* Cs4BeBi2 [R-3m, rhombohedral]: PET-OMat-S+D3(BJ) (machine-learned potential) conventional cell volume (hexagonal axes, 21 atoms) 1076 Å³